Simulation summary

compound	symmetry	case	method	longest Sc–neighbour distance in the first coordination sphere [angstrom]	average Poisson strain [%]
ScVO4	P2/c	-1.6% uniaxial strain along [010]	DFT (r2SCAN)	2.346	0.323